According to GFN1-xTB (tight binding), InB3P4 in No. 121 has a lowest ω_opt(Γ) (< 0 if imaginary) of 108.0 1/cm.

At the r2SCAN level, AgFeF4 in No. 148 shows a mass per unit volume of 5.05 g cm⁻³ and an atomisation energy per atom of 3.92 eV/atom.

According to HSEsol, CdGaAlS4 in No. 82 has a V/N of 22 A^3/atom.

According to r2SCAN, Ru3ZnGaAl3 in No. 99 has a V/N of 14 A^3/atom.

According to PBEsol, CoPdGeSi(001) in No. 4 (film 9.4 angstroms in thickness) has a calculated electronic band gap of 0.0 eV.

At the HSE06 level, ordered TiSe0.6S1.4 in No. 8 shows a calculated electronic band gap of 0.2 eV.

At the PBE0@PBE level, zinc-blende InP in No. 216 (-0.75% [001] uniaxial strain) shows a calculated electronic band gap of 2.0 eV. Measurements on unstrained InP (sphalerite, F-43m) find a band gap of 1.35 eV (at Γ).

At the r2SCAN+rVV10 level, TlAgCdSe2 in No. 11 shows a K0 of 39 GPa.

According to PBE0@PBE, ZrPtGe in No. 216 has a calculated minimum direct band gap of 3.102 eV.

According to HSE06@PBE, SrHgO2 in No. 166 has a calculated electronic band gap of 3.9 eV.

According to LDA, Bi2Ge2Te5 in No. 164 has a mass per unit volume of 7.58 g cm⁻³. When it is measured, the density is 7.28 g/cm³ (trigonal, 87 K, calculated from lattice parameters).

At the r2SCAN level, Ba2Ti2SiO8 in No. 33 shows a calculated electronic band gap of 4.2 eV.